tetragonal TbCmV2O8 in I-4m2, #119 | r2SCAN | site moments without 4f moments (Cm) 6.42 μB
orthorhombic Ho5CoSb2 (holmium cobalt antimonide) in Pnma, #62 | r²SCAN+rVV10 | local magnetic moment on Co excluding 4f moments 0.56 Bohr magnetons